compound; functional; remark; amorphous limit of thermal conductivity (Cahill–Pohl) at 300 K [W/mK]; high-temperature k_min from the Cahill model [W/mK]; longitudinal sound velocity vl [km/s]; shear sound velocity [km/s]
GeTeSe glass (atomic ratio Ge:Te:Se = 23:29:48); r2SCAN+rVV10; "a learned potential made the glass; its conductivities tend to be high"; 0.23; 0.24; 2.11; 1.12